First-principles data

Crystal	Symmetry	Functional	Unit cell volume (hexagonal axes) [Å³]	Number of formula units Z	Volume per atom [Å³]
Cu$_2$PF	R$\bar{3}$m	DFT-PBEsol	146.1	3	12.17